Computed values

1. KLiPO₃F·H₂O [P2₁/c, #14]: r²SCAN Cv (T = 50 K) 36 J/(mol K), Cv (T = 100 K) 76 J/(mol K), Cv (T = 200 K) 124 J/(mol K), Cv (T = 298 K) 155 J/(mol K), Cv (T = 600 K) 201 J/(mol K), Cv (T = 1000 K) 222 J/(mol K)
2. scheelite-type DyVO₄: r²SCAN Cv (T = 50 K) 16.2 J/(mol K), Cv (T = 100 K) 46.8 J/(mol K), Cv (T = 200 K) 88.2 J/(mol K), Cv (T = 298 K) 110.4 J/(mol K), Cv (T = 600 K) 136.2 J/(mol K), Cv (T = 1000 K) 144.6 J/(mol K)